| Formula | Space group | System | Functional | Result |
|---|---|---|---|---|
| Cs$_{3}$LaBi$_{2}$S$_{6}$ | #12 | - | HSE06 | calculated VBM–CBM gap 2.9 eV |
| Mn3Ni5 | Cmmm | (001) surface | r2SCAN | γ$_{surf}$ 2.4 J/m² |